Computed values

With DFT-r2SCAN, we obtain for CaLa2GaO (P4/mmm) a L* value of 78, an a* of 1, a CIE 1976 b* coordinate of 4 and a C*ab of 5.
With LAK, we obtain for Sc substituting for W (site 1 of 3) in W3MoS5Te3 (P3m1) (1 in 9) (remark: doubtful: the moment doesn't fit the electron count, so bands are partly filled on this k-mesh) a total magnetic moment per cell of 1.726 Bohr magnetons and a largest on-site spin moment of 0.496 Bohr magnetons.
With r2SCAN+rVV10, we obtain for C16H12BClN2 (P21) a Cl quadrupolar coupling constant CQ (absolute value) of 66.9 MHz and a highest ν_NQR(Cl) of 33.5 MHz.
With DFT-r2SCAN, we obtain for Sc4HfPt5 (P4/mmm) a 3d-projected local density of states at the Fermi level per eV per scandium atom of 0.62, a 5d-projected local density of states at the Fermi level per eV per hafnium atom of 0.89 and a 5d-projected local density of states at the Fermi level per eV per platinum atom of 0.27.
With r2SCAN+rVV10 with HSE06 band edges, we obtain for a F-43m ScAuSn(110)/Fm-3m SnTe(110) junction an Ev(ScAuSn) - Ev(SnTe) of 0.214 eV and an Ec(ScAuSn) - Ec(SnTe) of 0.115 eV.
Calculations on RbScVCl6 (P-31c) with r2SCAN+U+rVV10 yield an electron effective mass in the ab plane of 21 mₑ.
With DFT-r2SCAN, we obtain for ordered Sn0.75Ge0.25O2 (Immm) an atomic volume of 11 Å^3/atom.
With MACE-MPA-0 (machine-learned potential), we obtain for Y4PdNi2Zn (R-3m) an atomic volume of 21 Å^3/atom.
Calculations on Ta4Nb2W3 (P-3m1) with DFT-r2SCAN yield a crystallographic density Dx of 15.71 g/cm^3, a signed distance to the hull of all other phases (positive above) of 16 meV atom⁻¹, an E_coh of 7.68 eV atom⁻¹ and an electronic density of states at the Fermi level N(EF) of 0.93 per eV per atom.
Calculations on Zr3Ni4Ge4 (Immm) with phonons alone in r2SCAN, at 300 K yield an electron MFP at room temperature (r²SCAN, incl. SOC correction if any) of 16.1 nm and a phonon-limited electrical resistivity at room temperature of 44.75 micro-ohm cm.
Calculations on LiGeSbF6 (P3) with r2SCAN+rVV10 yield a density-of-states mass of conduction electrons of 3.8 mₑ, an electron effective density of states (Nc) at room temperature of 1.9e+20 cm⁻³, a CB1–CB2 separation of 0.50 eV, an effective mass (holes) of 7.0 mₑ, a hole DOS mass mdh of 11 mₑ and an effective valence band density of states (300 K) of 8.6e+20 cm⁻³.
Calculations on holes in the valence band of ordered ZnTe0.5Se0.5 (Cm) with HSE06+SOC yield an absolute Seebeck coefficient S(T = 900 K) at doping level N = 1e+18 cm⁻³ of 615 μV/K, an absolute Seebeck coefficient S(T = 900 K) at doping level N = 1e+19 cm⁻³ of 419 μV/K, an absolute Seebeck coefficient S(T = 900 K) at doping level N = 1e+20 cm⁻³ of 237 μV/K and an absolute Seebeck coefficient S(T = 900 K) at doping level N = 1e+21 cm⁻³ of 95 μV/K.